DFT results

formula  symmetry  functional  result
NiLi5OF5  P4/mmm  r2SCAN+U  electron density of states mass 11 m_e; effective density of conduction states at 300 K 9.6e+20 per cm³; distance to the next conduction band of its spin 0.16 eV; hole mass 0.85 m_e; hole density of states mass 1.6 m_e; effective density of valence states at 300 K 5e+19 per cm³
NbCu2AgSe4  P-42m  r2SCAN+rVV10  electron density of states mass 1.1 m_e; effective density of conduction states at 300 K 3e+19 per cm³; distance to the next conduction band 0.61 eV; hole mass 0.78 m_e; hole density of states mass 1.4 m_e; effective density of valence states at 300 K 4.2e+19 per cm³
MnZr4(PO4)6  R-3  r2SCAN+U  electron density of states mass 4.6 m_e; effective density of conduction states at 300 K 2.4e+20 per cm³; distance to the next conduction band of its spin 0.28 eV; distance to the conduction bottom of the other spin 0.27 eV; hole mass 4.8 m_e; hole density of states mass 7.6 m_e
Li4SeO5  C2/c  r2SCAN  electron density of states mass 0.77 m_e; effective density of conduction states at 300 K 1.7e+19 per cm³; distance to the next conduction band 0.90 eV; hole mass 2.7 m_e; hole density of states mass 4.8 m_e; effective density of valence states at 300 K 2.6e+20 per cm³
C15H17N3OS  P-1  r2SCAN+rVV10  electron density of states mass 6.2 m_e; effective density of conduction states at 300 K 3.9e+20 per cm³; distance to the next conduction band 0.03 eV; hole mass 2.2 m_e; hole density of states mass 6.6 m_e; effective density of valence states at 300 K 4.2e+20 per cm³
CdMgGeCl6  P4_2nm  r2SCAN+rVV10  electron density of states mass 3.8 m_e; effective density of conduction states at 300 K 1.8e+20 per cm³; distance to the next conduction band 0.00 eV; hole mass 1.5 m_e; hole density of states mass 9.3 m_e; effective density of valence states at 300 K 7.2e+20 per cm³
SnIn2BaBr6  R3  r2SCAN+rVV10  electron density of states mass 1.3 m_e; effective density of conduction states at 300 K 3.8e+19 per cm³; distance to the next conduction band 0.70 eV; hole mass 1.9 m_e; hole density of states mass 2.0 m_e; effective density of valence states at 300 K 7e+19 per cm³
CePO4Cl  C2/m  r2SCAN  electron density of states mass 42 m_e; effective density of conduction states at 300 K 6.7e+21 per cm³; distance to the next conduction band 0.00 eV; hole mass 1.8 m_e; hole density of states mass 11 m_e; effective density of valence states at 300 K 8.6e+20 per cm³
Co2LiRb3Br8  P-3m1  r2SCAN+U+rVV10  electron density of states mass 10 m_e; effective density of conduction states at 300 K 8.2e+20 per cm³; distance to the next conduction band of its spin 0.05 eV; hole mass 5.5 m_e; hole density of states mass 7.7 m_e; effective density of valence states at 300 K 5.3e+20 per cm³
Tl2Na2Se3  C2/m  r2SCAN+rVV10  electron density of states mass 1.2 m_e; effective density of conduction states at 300 K 3.5e+19 per cm³; distance to the next conduction band 1.39 eV; hole mass 0.60 m_e; hole density of states mass 2.3 m_e; effective density of valence states at 300 K 8.7e+19 per cm³
C12H17MnN3  P-1  r2SCAN+rVV10  electron density of states mass 16 m_e; effective density of conduction states at 300 K 1.5e+21 per cm³; distance to the next conduction band of its spin 0.19 eV; hole density of states mass 19 m_e; effective density of valence states at 300 K 2e+21 per cm³; distance to the next valence band of its spin 0.22 eV
NpNa2Br6  P4_2/mnm  r2SCAN+rVV10  electron density of states mass 14 m_e; effective density of conduction states at 300 K 1.2e+21 per cm³; distance to the next conduction band of its spin 0.01 eV; distance to the conduction bottom of the other spin 0.98 eV; hole mass 38 m_e; hole density of states mass 9.1 m_e